Calculated properties

According to DFT (PBE), Fe2CoMn (R-3m) (remark: doubtful; another spin order may be lower) has a magnetic moment of 3.32 μB per formula unit.
According to WC, VSe (Cmcm) has a magnetic moment of 0.00 μB per formula unit.